Formula  Symmetry  System  Functional  Remark  Result
BeTe(110) on top of Ga₂AsP(100) [zincblende (110)], coincidence cell 3  -  -  r2SCAN+rVV10  -  interface separation work (W_sep) 0.61 J m-2; d_min across the interface 2.17 Å; interfacial dipole -0.23 eV
Li₂Pb₃PaS₆  C2/m  -  r2SCAN shifted to the HSE06 gap  -  static refractive index n(0) 2.57; electronic contribution to the dielectric constant 6.61; refractive index n (λ = 589 nm) 2.72; Δn(λ → ∞) 0.131; 589 nm birefringence 0.171; direct optical absorption onset E_onset at 1 μm⁻¹ 2.48 eV
TaNbCS₂  P3m1  -  r2SCAN+rVV10  -  formation energy -1.07 eV atom⁻¹
OsSi₂  Cmce  -  time-dependent r2SCAN  -  energy of the dominant peak in the electron energy-loss spectrum from time-dependent DFT 22.5 eV
CsNaPtBi2  Cmcm  -  r2SCAN+rVV10 shifted to the HSE06 gap  -  static refractive index n(0) 3.83; electronic contribution to the dielectric constant 14.6; refractive index n (λ = 589 nm) 3.47; Δn(λ → ∞) 0.483; 589 nm birefringence 0.517; direct optical absorption onset E_onset at 1 μm⁻¹ 1.07 eV
K₃Sc₂CrSe₆  C2/m  -  r2SCAN+rVV10  -  effective DOS N_v (T = 300 K) 2.5e+19 per cm³; ΔE to next VB (same spin) 0.00 eV; magnitude of the VBM offset between spin channels 0.04 eV
stannite-type Cu₂ZnSnS₄  -  -  HSE06 with spin-orbit coupling where it matters, over all directions  -  conduction-band effective mass 0.19 mₑ
CdZn₅SeTe₅  Cm  -  EV93  -  computed largest E_g near the Fermi energy 1.345 eV; computed energy gap between occupied and unoccupied states 1.345 eV
CsTh₂(PO₄)₃  C2/c  conduction-band electrons  r2SCAN + spin-orbit coupling  The electrons are so heavy that they may hop rather than move in bands, which the calculation assumes  largest ratio of power factor to scattering time at 300 K 1.6 ×10¹⁰ W/(m K² s); largest ratio of power factor to scattering time at 600 K 1.4 ×10¹⁰ W/(m K² s); largest ratio of power factor to scattering time at 900 K 1.3 ×10¹⁰ W/(m K² s)
ordered Mg₀.₅Cd₀.₅I₂  P2/m  nanosheet, 2L  DFT-LDA  -  cleavage energy E_cl 0.18 J m-2
Cd₃MnSe₄  P-43m  -  r2SCAN+rVV10  -  average spin moment m_s per Mn site including the moments it induces 5 μB
rhombohedral BiAlO3  R3c  electrons  r2SCAN + spin-orbit coupling  -  S (300 K, doping 1e+18 cm⁻³) -498 μV K⁻¹; S (300 K, doping 1e+19 cm⁻³) -302 μV K⁻¹; S (300 K, doping 1e+20 cm⁻³) -124 μV K⁻¹; S (300 K, doping 1e+21 cm⁻³) -31 μV K⁻¹
NaInO  C2/m  -  r2SCAN meta-GGA  -  crystallographic density D_x 4.94 g/cm3; E_compound − E_competing phases 100 meV per atom; cohesive energy per atom 3.35 eV atom⁻¹; density of states at the Fermi level 0.09 per eV per atom
Ca₂CdO₃  P-3m1  -  mTASK  -  median of the energy distribution of optical transitions 10.68 eV
CaTi₂WO₈  C2/m  -  r2SCAN meta-GGA  -  nearest-neighbour Ti–O distance 1.79 Å; nearest-neighbour W–O distance 1.91 Å; nearest-neighbour Ca–O distance 2.29 Å
Pt₃Ag₄  C2/m  -  r2SCAN meta-GGA  -  mean Bader effective charge Q_B of Pt -0.24 e; mean Bader effective charge Q_B of Ag 0.18 e
ordered Sr₀.₇₅Ca₀.₂₅H₂  I4/mmm  -  SOGGA  -  formation energy -0.51 eV atom⁻¹
K2Na3I5  C2/m  -  r2SCAN+rVV10  -  cell volume per atom 37.7 Å³ per atom
CdZnS2  P3m1  -  TPSS  -  computed VBM–CBM gap 1.58 eV
Ta₄Cr₃Fe  Pmmm  -  r2SCAN meta-GGA  -  total magnetic moment per atom 0.18 μB/atom
Al₂GeTe  I-42d  -  r2SCAN with the gap of HSE06, with independent particles  -  film extinction coefficient at 193 nm 2.62; n (film, λ = 193 nm) 1.17
Hf(10-11) contact on Ca₃WO₆(10-1)  -  -  r2SCAN+rVV10 with HSE06 band edges  this method failed a lab check: a barrier's change between two metals on one substrate  n-type Schottky barrier height 0.16 eV; p-type Schottky barrier height 4.46 eV
CuMoTeO₆  P2₁2₁2  -  r2SCAN+rVV10  -  volume magnetization μ_0M 0.10 T
ScZr₂Sb  Cmcm  -  r2SCAN meta-GGA  -  total magnetic moment per atom 0.00 μB/atom